1. SnPtLaSi in Cmcm, No. 63: optB88-vdW formation energy -0.88 eV/atom